Computed values

I4/mmm Ba2ZrO4(001) on I-42d CdSnP2(100) | r²SCAN+rVV10 | W_sep: 0.542 J/m² | smallest cross-interface atomic separation: 1.67 angstrom | interface dipole: -3.56 eV
P-4m2 Ga2AsP(100) [zincblende (110)] on P-4m2 AlGaAs2(100) [zincblende (110)] | r²SCAN+rVV10 | W_sep: 2.03 J/m² | smallest cross-interface atomic separation: 2.38 angstrom | interface dipole: 0.108 eV
HfO₂(110) (polar orthorhombic hafnia structure)–RuAl(110) interface | r²SCAN+rVV10 (remark: this method failed a lab check: a work of adhesion's change between two substrates) | W_sep: 1.86 J/m² | work of adhesion Wad (at most 2γ_metal): 1.86 J/m² | angle of contact: 108 °
AlN(112̄0) (wurtzite type)–Ag(001) interface | r²SCAN+rVV10 (remark: this method failed its lab check) | W_sep: 1.24 J/m² | work of adhesion Wad (at most 2γ_metal): 1.24 J/m² | angle of contact: 93 °